Within r2SCAN meta-GGA, TaSbO$_5$ (100) (space group P2/c, #13) (remark: may be polar) is found to have a surface energy σ of 1.0 J/m2.
Ca$_2$HfO$_4$ (111) (space group Pbam, #55) was studied in r2SCAN meta-GGA, where its surface energy σ equals 1.2 J/m2.
The (131) surface of ZrGe2 (space group Cmcm) was studied in r2SCAN meta-GGA, where its surface energy σ equals 1.3 J/m2.
Mg$_{30}$SnTe$_{32}$ (100) (space group P-43m, #215) was studied in r2SCAN+rVV10, where its surface energy σ equals 0.7 J/m2.
Y$_2$HfO$_5$ (011) (space group Cmcm, #63) was studied in r2SCAN meta-GGA, where its surface energy σ equals 1.1 J/m2.
CaLaZn$_3$ (010) (space group Cmcm, #63) (top layer Ca, then Zn) was studied in r2SCAN meta-GGA, where its surface energy σ equals 0.5 J/m2.
The (001) surface of Co2Si (space group Pnma) (ending in Co over Si) was studied in r2SCAN meta-GGA, where its surface energy σ equals 2.2 J/m2.
Ge$_3$Se$_4$ (0001) (space group R-3m, #166) was studied in r2SCAN+rVV10, where its surface energy σ equals 0.2 J/m2.